Crystal  Space group  Method  Result
2H-copper aluminum dioxide  -  r²SCAN+D3(BJ)  unit-cell volume 78.25 Å³; number of formula units Z 2
tetragonal HgMg2Se5Zn2  I-4m2, no. 119  PBEsol  unit-cell volume 501.4 Å³; number of formula units Z 2
full-Heusler Co2SiV  -  LDA  unit cell volume (Z = 4) 171.0 Å³; volume per atom 10.69 Å³
cubic monocalcium silicate perovskite  Pm-3m, no. 221  r²SCAN  volume of the unit cell (Z = 1) 45.53 Å³
cubic AgMgY2  Fm-3m, no. 225  PBEsol  unit cell volume (Z = 4) 392.6 Å³; volume per atom 24.54 Å³
A15 IrNb3  -  PBEsol  unit cell volume 133.5 Å³; number of formula units Z 2; volume per atom 16.69 Å³
tetragonal Al3As2P  I-4m2, no. 119  PET-OMat-S (machine-learned potential)  cell volume V 271.3 Å³; number of formula units Z 2
Ti2AuGa  I-4m2  r²SCAN  cell volume V 131.3 Å³; number of formula units Z 2
SmNi2Sb2  P4/nmm  r²SCAN  unit cell volume 194.6 Å³; number of formula units Z 2; volume per atom 19.46 Å³
orthorhombic Ag2Ga2Se3Te  Fmm2, no. 42  PBEsol  unit-cell volume 819.2 Å³; number of formula units Z 4
layered lithium niobite  -  PBE  unit cell volume 77.64 Å³; number of formula units Z 2; volume per atom 9.705 Å³
rhombohedral Hg2Mg3SeTe4  R3m, no. 160  MACE-MPA-0+D3(BJ) (machine-learned potential)  unit cell volume (hexagonal axes) 981.0 Å³; number of formula units Z 3
rhombohedral Ge3Pt5Si2Ti5  R3m, no. 160  PBEsol  volume of the conventional unit cell (hexagonal axes) 765.0 Å³; number of atoms in the cell 45
tetragonal Cs4CuKO2S  P4/mmm, no. 123  r²SCAN  conventional cell volume (Z = 1) 304.4 Å³
triclinic Br8PuRbSn2  P-1, no. 2  r²SCAN+U  volume of the conventional unit cell 463.2 Å³; number of formula units Z 1
trigonal C2Lu3  P-3m1, no. 164  PBEsol  volume of the conventional unit cell (Z = 1) 91.08 Å³
trigonal C3HfNb2  P-3m1, no. 164  PBEsol  unit cell volume 68.33 Å³; number of formula units Z 1
rhombohedral H2HoI  R-3m, no. 166  r²SCAN+rVV10  cell volume V (hexagonal axes) 417.4 Å³; number of formula units Z 6; volume per atom 17.39 Å³
CuAu-I-type AsGa2Sb  -  r²SCAN+rVV10  unit cell volume (4 atoms) 101.6 Å³
perfluoronaphthalene (C10F8)  -  PBEsol+D3(BJ)  conventional cell volume 402.1 Å³; number of atoms in the cell 36; volume per atom 11.17 Å³
hexagonal Al4MgSr  P6/mmm, no. 191  vdW-DF2  unit cell volume (6 atoms) 141.2 Å³; volume per atom 23.54 Å³
orthorhombic AlNSi2Zr5  Cmcm, no. 63  r²SCAN  volume of the unit cell 628.6 Å³; number of formula units Z 4; volume per atom 17.46 Å³
orthorhombic La2O5Ti  Pnma, no. 62  PET-OMat-S (machine-learned potential)  cell volume V 502.4 Å³; number of formula units Z 4
HgPo  Fm-3m  PET-MAD-S 1.6 (machine-learned potential)  unit cell volume 243.5 Å³; number of atoms in the cell 8